formula  space group  method  result
Al3AsIn4P6  R3m, #160  PET-OMat-S (machine-learned potential)  conventional cell volume (hexagonal axes, Z = 3) 1022 Å³
LaPd2Ge2  I4/mmm  r²SCAN  unit-cell volume 195.1 Å³; number of atoms in the cell 10; volume per atom 19.51 Å³
AlMnNi  P4/nmm, #129  rMS-RPBEl  conventional cell volume 68.64 Å³; number of formula units Z 2; volume per atom 11.44 Å³
TaGe2  P6222  HSE06  unit cell volume 143.6 Å³; number of formula units Z 3; volume per atom 15.96 Å³
KMgNa2P4RbZn3  Cm, #8  PBEsol  cell volume V 528.1 Å³; number of formula units Z 2
FeIr3  Pm-3m, #221  vdW-DF  volume of the conventional unit cell (4 atoms) 58.36 Å³; volume per atom 14.59 Å³
InGa2N3  P3m1  PET-OMat-S (machine-learned potential)  unit cell volume 158.0 Å³; number of formula units Z 2
AlSe  C2/m  r2SCAN+rVV10  unit cell volume 605.3 Å³; number of formula units Z 12